[r2SCAN meta-GGA] Fe2Co (P-3m1): conventional cell volume = 68.46 Å³, number of formula units Z = 2
[revPBE] C15 TaV2 (Fd-3m): cell volume V = 367.9 Å³, number of atoms in the cell = 24
[r2SCAN+rVV10] Sc3Ni2 (R-3): conventional cell volume (hexagonal axes, 45 atoms) = 802.8 Å³, volume per atom = 17.84 Å³
[r2SCAN+rVV10] BaLuInTe₄ (Pnma, orthorhombic): volume of the unit cell (Z = 4) = 940.8 Å³, volume per atom = 33.60 Å³
[r2SCAN meta-GGA] KNbS₂ (P6₃/mmc, hexagonal): unit cell volume = 161.4 Å³, number of atoms in the cell = 8
[MACE-MPA-0 (machine-learned potential)] Mn₂Co₂Al₇ (C2/m, monoclinic): volume of the unit cell = 295.0 Å³, number of atoms in the cell = 22
[DFT-LDA] NiCu₂Al₃ (P-3m1, trigonal): unit cell volume = 72.25 Å³, number of formula units Z = 1
[DFT (PBE)] NbSe2 (I41/amd): unit-cell volume (12 atoms) = 270.9 Å³
[HSE06 hybrid DFT] Y₃ScPt₄Ag₄ (Cm, monoclinic): conventional cell volume = 478.6 Å³, number of formula units Z = 2
[r2SCAN meta-GGA] CsBeAsO₄ (Pna2₁, orthorhombic): volume of the unit cell (28 atoms) = 430.1 Å³
[vdW-DF-cx] In₂SeS (P-6m2, hexagonal): volume of the conventional unit cell = 226.1 Å³, number of formula units Z = 2, volume per atom = 28.26 Å³
[r2SCAN meta-GGA] Cd₅Zn₂Se₇ (R3m, rhombohedral): unit cell volume (hexagonal axes) = 1138 Å³, number of atoms in the cell = 42, volume per atom = 27.09 Å³
[r2SCAN meta-GGA] Zr₃Se (P4/nmm, tetragonal): cell volume (Z = 2) = 176.5 Å³, volume per atom = 22.06 Å³
[HSE06+D3] InAlCl₄ (I4₁/a, tetragonal): conventional cell volume = 732.2 Å³, number of formula units Z = 4, volume per atom = 30.51 Å³
[r2SCAN meta-GGA] Ag₂In₂Se₃S (C2, monoclinic): unit cell volume = 433.8 Å³, number of atoms in the cell = 16, volume per atom = 27.11 Å³
[DFT (PBE)] ScNbCo₂Sb₂ (I-42d, tetragonal): conventional cell volume (24 atoms) = 434.4 Å³
[PET-MAD-S 1.6+D3(BJ) (machine-learned potential)] K2CdThTeS3 (Pm): unit cell volume = 229.3 Å³, number of formula units Z = 1
[r2SCAN+D4] BeMg2SeS2 (Cm): cell volume V (24 atoms) = 496.9 Å³, volume per atom = 20.70 Å³
[rev-vdW-DF2] VNbSe₂S₂ (P3m1, trigonal): cell volume = 116.3 Å³, number of atoms in the cell = 6, volume per atom = 19.38 Å³
[r2SCAN meta-GGA] Na₃Ag₃HgCl₈ (R-3m, rhombohedral): unit cell volume (hexagonal axes, Z = 3) = 1045 Å³
[PET-OMAD-S (machine-learned potential)] MgCdHg2Te4 (I-42m): conventional cell volume (16 atoms) = 547.1 Å³
[r2SCAN+rVV10] HgMnS2 (P-4m2): unit cell volume (Z = 1) = 92.72 Å³
[r2SCAN meta-GGA] MgTi2N (C2/m): cell volume V (8 atoms) = 116.8 Å³, volume per atom = 14.60 Å³
[PET-OMAD-S (machine-learned potential)] La₈As₃PSe₄ (C2, monoclinic): volume of the conventional unit cell (Z = 2) = 896.1 Å³
[HSE06 hybrid DFT] SrCaLaTaO₆ (Cm, monoclinic): unit-cell volume = 293.7 Å³, number of atoms in the cell = 20
[DFT (PBEsol)] CoNiAs2 (P-3m1): unit cell volume = 54.08 Å³, number of atoms in the cell = 4
[MS0] Sn4SSe3 (C2/m): cell volume = 421.8 Å³, number of formula units Z = 2, volume per atom = 26.36 Å³
[PET-OMat-S (machine-learned potential)] MoSi₂C₃ (P3m1, trigonal): cell volume = 67.43 Å³, number of formula units Z = 1
[rVV10] ZrCl4 (I-42m): volume of the conventional unit cell (Z = 2) = 302.3 Å³
[vdW-DF-cx] Rb₃Sb₂Br₉ (P-3m1, trigonal): unit-cell volume = 504.3 Å³, number of formula units Z = 1, volume per atom = 36.02 Å³
[PET-OMAD-S (machine-learned potential)] HfTi₃Si₃Ge (Pm, monoclinic): unit-cell volume (8 atoms) = 122.8 Å³, volume per atom = 15.36 Å³
[SevenNet-l3i5+D3(BJ) (machine-learned potential)] ZrSe₂O₆ (P-3m1, trigonal): volume of the conventional unit cell (Z = 1) = 149.1 Å³, volume per atom = 16.57 Å³